Calculated properties

hcp Hf (P63/mmc) by r²SCAN → density 13.26 g/cm³, cohesive energy 6.36 eV/atom, states at Fermi level 0.621 per eV per atom [measured: density 13.31 g/cm³ (α, hexagonal, 293 K), cohesive energy 619 kJ/mol, or 6.42 eV per atom (atomisation enthalpy)]
AlSiP (P3m1), As on P's site, site 1b at 1/3 2/3 0.09, in the growth that favours it most by r2SCAN with HSE06 band edges → formation energy with Fermi level at valence band top (charge 0) 0.19 eV
SrMn4S8 (R-3m) by r²SCAN → states at the Fermi level per eV per atom of its element (Sr 4d) 0.13, states at the Fermi level per eV per atom of its element (Mn 3d) 0.60, states at the Fermi level per eV per atom of its element (S 3p) 0.38
Ca4TiTa3N8 (R-3m) by r²SCAN → bulk modulus 207 GPa
Hf2SnSb3 (P-4m2), +2.25% biaxial strain in the (100) plane by PET-OMAD-S (machine-learned potential) → volume 23.8 Å³ per atom
amorphous SiB0.355C0.161N0.097 (ρ = 2.080 g/cm³) by r2SCAN+rVV10 (remark: a learned potential made the glass) → harmonic heat capacity (500 K) 0.980 J/(g K), harmonic heat capacity (600 K) 1.02 J/(g K)
kesterite Cu2ZnGeS4 (I-4) by r²SCAN → thermal pressure at 300 K (a) 2.5 MPa/K, thermal pressure at 300 K (b) 2.5 MPa/K, thermal pressure at 300 K (c) 2.3 MPa/K
rhombohedral LaCuO2(11-20) on top of hexagonal CdS(10-10) by r2SCAN+rVV10 → work of separation 0.74 J/m², shortest distance across 2.28 Å, interface dipole -1.85 eV
FePtCu2 (I-4m2) by r²SCAN → net moment 0.92 μB per atom
Ti2RuIr (P4/mmm) by r²SCAN → unscreened plasma energy of free electrons 4.98 eV, least unscreened plasma energy over polarisations 4.35 eV, lowest plasmon 11.32 eV, sunlight absorbed by an opaque piece 44 %, daylight through a 10 nm film 14 %, width of hyperbolic range 0.00 eV
Eu2Fe(BO3)2 (C2/m) by r2SCAN+U → energy above hull 73 meV/atom, density 6.26 g/cm³
WFe2Zn (P4/mmm) by PBEsol+SOC → density of states within about 0.2 eV of the Fermi level 0.976 states/eV per atom, largest spin moment on one atom 1.380 μB, largest orbital moment on one atom, in size 0.082 μB
Ga19Sb15P4 (R3) by r²SCAN → calculated band gap 0.66 eV
BiGa2BO6 (C2/c), conduction electrons by r2SCAN + spin-orbit coupling → highest power factor over relaxation time (300 K) 10 ×10¹⁰ W/(m K² s), highest power factor over relaxation time (600 K) 19 ×10¹⁰ W/(m K² s), highest power factor over relaxation time (900 K) 22 ×10¹⁰ W/(m K² s)
Pd5Se8 (F-43m) by r²SCAN → bulk modulus 62 GPa
Na3Tm2InSe6 (C2/m), In vacancy by r2SCAN+rVV10 with HSE06 band edges (remark: further charges may be stable) → zero phonon line (electron capture at charge -2) 0.98 eV, relaxation energy (electron capture at charge -2) 0.42 eV, mean phonon energy (electron capture at charge -2) 19 meV, lower bound on the Huang Rhys factor (electron capture at charge -2) 21.8, classical barrier to nonradiative capture (electron capture at charge -2) 0.19 eV, emission peak if radiative (electron capture at charge -2) 0.56 eV
Sc3IrO (Pm-3m) by r²SCAN → mean Bader charge (Sc) 1.52 e, mean Bader charge (Ir) -3.04 e, mean Bader charge (O) -1.53 e
V5Mo3 (P4/mmm) by r²SCAN → shear modulus 32.3 GPa, Young's modulus 92.5 GPa, Poisson ratio 0.43, density 8.03 g/cm³, hydrostatic bulk modulus 222 GPa, universal anisotropy index 8.8
In0.5625Ga0.4375As0.9375P0.0625/In0.5Al0.5As0.5P0.5 heterostructure on InP(001) by HSE06 + spin-orbit coupling → electron barrier from the first layer into the second 0.745 eV, hole barrier from the first layer into the second 0.371 eV, calculated first layer's gap 0.659 eV, calculated second layer's gap 1.78 eV
cubic perovskite CsHgF3, -2.4% biaxial strain in the (111) plane by GLLB-SC (remark: doubtful) → hole mass (harmonic mean over directions) 0.893 m_e
CdInBr3 (Pnma) by LDA → mean electron mass 0.62 electron masses
Li2Mo3S4 (P-1) by r²SCAN → energy of formation -1.08 eV per atom
Ta2NiRh (P2/m), 4 + 4 superlattice by r²SCAN → energy of formation -0.29 eV per atom
trigonal GeSb4Te7, +0.75% uniaxial strain along [11-20] by rVV10 → lowest optical phonon at the zone centre (negative if imaginary) -25.85 cm⁻¹
SbAlAs2 (P3m1) by r²SCAN → density 4.238 g/cm³, mean distance to the nearest neighbour 2.530 Å, lattice constant a 3.973 Å, lattice constant c 8.558 Å, mean distance from the Sb site to its 4 nearest neighbours 2.989 Å
Sr2B2O5 (P21/c) by r²SCAN → highest polar longitudinal frequency 1491 cm-1
film of orthorhombic LaScO3(100) on orthorhombic LaFeO3(100) by r2SCAN+rVV10 with HSE06 band edges → valence offset (film less substrate) -0.858 eV, conduction offset (film less substrate) 1.32 eV
BaPt2SnBi (P21/m) by r2SCAN+rVV10 → field gradient Vzz (Ba) -3.81 ×10²¹ V/m², field gradient's asymmetry (Ba) 0.76, quadrupole coupling size (Ba) 21.7 MHz, highest NQR line (Ba) 11.9 MHz, field gradient Vzz (Sn) -9.98 ×10²¹ V/m², field gradient's asymmetry (Sn) 0.30
EuAu2Si2 (001) surface (I4/mmm), terminated by half a layer of Eu over Si by r²SCAN → moment within spheres of topmost atoms (Eu) 6.84 μB
BaSrSeSO8 (P3m1), +0.5% biaxial strain in the (10-10) plane by PBEsol (remark: without LO-TO splitting) → top optical phonon 1135 cm⁻¹
Zn6ZrO8 (Fm-3m) by PBEsol → mean electron mass 0.21 electron masses
TlBiSeCl2 (Cmcm) by r2SCAN+rVV10 → distance to the next valence band 0.30 eV